DFT results

We ran r²SCAN+rVV10 on TeO$_2$(101) [P4$_1$2$_1$2] on top of SrSi$_6$N$_8$(100) [Imm2] and found that its work of separation is 2.00 J/m², its shortest distance across is 1.62 Å and its interface dipole is -0.352 eV. We ran DFT-HSE06 on hexagonal C1 Si1 Sn2 in P$\bar{6}$m2 and found that its lowest optical phonon at the zone centre (negative if imaginary) is 44.68 cm⁻¹. We ran r²SCAN+rVV10 on Cs3YSc2Se6 in C2/m and found that its field gradient Vzz (Y) is 1.96 ×10²¹ V/m², its field gradient's asymmetry (Y) is 0.12, its field gradient Vzz (Sc) is 0.34 ×10²¹ V/m², its field gradient's asymmetry (Sc) is 0.20, its quadrupole coupling size (Sc) is 1.79 MHz and its highest NQR line (Sc) is 0.381 MHz. When A15 Zr3Au in Pm-3n (+3% biaxial strain in the (111) plane, other dimensions held) is calculated with DFT-r2SCAN (remark: doubtful), the energy relative to the unstrained cell is 29.06 meV/atom. We ran DFT-r2SCAN on orthorhombic Ba1 K2 Np1 O5 in Immm and found that its energy above hull is 11 meV/atom, its cohesive energy is 5.24 eV/atom, its density is 5.40 g/cm³ and its formation energy with spin-orbit coupling is -2.790 eV/atom. We ran r²SCAN+U on triclinic Cl8 K1 Pu1 Sn2 in P$\bar{1}$ and found that its computed band gap is 1.98 eV. We ran HISS on the (100) facet of tetragonal F6 Mn1 Na1 Rb2 in I4/mmm (5.9 Å film) and found that its net moment is 0.40 μB/atom. When a Nb-on-Sc substitution (NbSc) in hexagonal Co1 Ir2 Sc3 Sn3 in P$\bar{6}$2m (1 in 9) is calculated with DFT-HSE06 (remark: doubtful), the substitution energy is 1.14 eV. We ran DFT-r2SCAN on a neutral Se vacancy in Zn2SeS in R3m (Se-rich) and found that its unrelaxed formation energy is 4.50 eV and its change of net moment is 0.0 μB. We ran HSE12s on tetragonal Ag4 Au4 Sn1 in I4/mmm (remark: doubtful) and found that its density of states within about 0.2 eV of the Fermi level is 0.192 states/eV per atom. We ran DFT-r2SCAN on trigonal Ga2 Si2 Sr1 in P$\bar{3}$m1 and found that its interband ε2 (3 eV) is 24 and its interband ε2 (5 eV) is 9.7. When cubic Au1 Hf6 In1 in Pm$\bar{3}$ is calculated with DFT-r2SCAN, the plasma frequency is 2.92 eV, the rms Fermi velocity is 2.71 ×10⁵ m/s and the resistivity times mean free path is 17.3 ×10⁻¹⁶ Ω m².